formula, symmetry, method, result
magnesium oxide (MgO4), #10, r²SCAN, volume of the unit cell (Z = 1) 56.01 Å³; volume per atom 11.20 Å³
copper zinc aluminum antimonide (CuZnAlSb2), #47, PBE, volume of the unit cell (Z = 1) 109.5 Å³; volume per atom 21.90 Å³
CaZnSSe, P-4m2, PBEsol, volume of the unit cell 207.6 Å³; number of atoms in the cell 8
scandium indium oxide (Sc4In2O), #139, r²SCAN+rVV10, volume of the unit cell 283.5 Å³; number of formula units Z 2